Computed values

crystal & space group & theory & result \\
\hline
InAlN2 & #122 & r2SCAN & electron Frohlich coupling 0.475; electron polaron binding 40 meV; electron polaron mass 0.23 m_e; hole Frohlich coupling 1.17; hole polaron binding 99 meV; mean longitudinal polar phonon 83 meV \\
TiFeRhAl & F-43m & r2SCAN & electron Frohlich coupling 0.155; electron polaron binding 6.6 meV; electron polaron mass 0.76 m_e; hole Frohlich coupling 0.107; hole polaron binding 4.5 meV; hole polaron mass 0.37 m_e \\
half-Heusler FeZrTe & - & r2SCAN & electron Frohlich coupling 0.430; electron polaron binding 17 meV; electron polaron mass 0.86 m_e; hole Frohlich coupling 0.456; hole polaron binding 18 meV; hole polaron mass 1.1 m_e \\
zircon-type TbVO4 & - & r2SCAN & electron Frohlich coupling 2.68; electron polaron binding 171 meV; electron polaron mass 2.0 m_e; hole Frohlich coupling 5.73; mean longitudinal polar phonon 62 meV \\
AgIn(SeO4)2 & C2/m & r2SCAN & electron Frohlich coupling 2.42; electron polaron binding 93 meV; electron polaron mass 0.67 m_e; mean longitudinal polar phonon 37 meV \\
Na4SiO4 & P-1 & r2SCAN & electron Frohlich coupling 2.93; electron polaron binding 165 meV; electron polaron mass 0.88 m_e; mean longitudinal polar phonon 54 meV \\
SrLaAgSe2S & #63 & r2SCAN+rVV10 and r2SCAN & electron Frohlich coupling 1.95; electron polaron binding 50 meV; electron polaron mass 1.2 m_e; hole Frohlich coupling 2.08; hole polaron binding 53 meV; hole polaron mass 1.4 m_e \\
ZnS & #156 & r2SCAN & electron Frohlich coupling 0.534; electron polaron binding 23 meV; electron polaron mass 0.22 m_e; mean longitudinal polar phonon 42 meV \\
SrZrN2 & P4/nmm & r2SCAN & electron Frohlich coupling 1.46; electron polaron binding 75 meV; electron polaron mass 0.59 m_e; hole Frohlich coupling 1.95; hole polaron binding 100 meV; hole polaron mass 1.1 m_e \\
Ba3Sb2P & #189 & r2SCAN+rVV10 and r2SCAN & electron Frohlich coupling 0.768; electron polaron binding 15 meV; electron polaron mass 0.24 m_e; hole Frohlich coupling 1.04; hole polaron binding 20 meV; hole polaron mass 0.80 m_e \\
Cu3TaTe3Se & R3m & r2SCAN+rVV10 and r2SCAN & electron Frohlich coupling 0.110; electron polaron binding 2.3 meV; electron polaron mass 0.99 m_e; hole Frohlich coupling 0.069; hole polaron binding 1.5 meV; hole polaron mass 0.40 m_e \\
BaVSbO6 & P-31c & r2SCAN & electron Frohlich coupling 4.48; electron polaron binding 219 meV; electron polaron mass 4.2 m_e; mean longitudinal polar phonon 49 meV \\